{"formula": "PbGeP₂", "sg": "P3m1", "xc": "DFT (LDA)", "unit cell volume (4 atoms) [Å³]": 104.5}
{"formula": "Mo₃PN₄", "sg": "P6̄m2", "xc": "r²SCAN+rVV10", "conventional cell volume (48 atoms) [Å³]": 532.8, "volume per atom [Å³]": 11.10}
{"formula": "Ba3(AsO4)2", "sg": "R-3m", "xc": "DFT (r2SCAN)", "cell volume V (hexagonal axes, Z = 3) [Å³]": 616.6}
{"formula": "zinc-blende GaP", "xc": "DFT (PBE)", "conventional cell volume (Z = 4) [Å³]": 166.9, "volume per atom [Å³]": 20.86}
{"formula": "YTiNb", "sg": "Pm", "xc": "DFT (r2SCAN)", "unit cell volume [Å³]": 1753, "number of formula units Z": 26}
{"formula": "TiRuSi", "sg": "Ima2", "xc": "DFT (r2SCAN)", "cell volume V [Å³]": 507.6, "number of atoms in the cell": 36}
{"formula": "Mg₂CrAu", "sg": "P2₁/m", "xc": "DFT (r2SCAN)", "cell volume [Å³]": 1434, "number of atoms in the cell": 80}
{"formula": "SbSBr", "sg": "C2/m", "xc": "r²SCAN+D3(BJ)", "conventional cell volume [Å³]": 326.1, "number of formula units Z": 4, "volume per atom [Å³]": 27.17}